Simulation summary

Compound, Space group, Case, Functional, Result
Li4Am(BO3)2, P42/mnm, -, r2SCAN shifted to the HSE06 gap, n(E ⊥ c) at 589 nm 1.81; refractive index nc at 589 nm 0.49
Ca3NiAg, P21/m, "(100)-oriented surface, outermost layer Ag, subsurface Ca", r2SCAN meta-GGA, perpendicular relaxation of the outermost silver atoms away from the slab's central plane -0.62 Å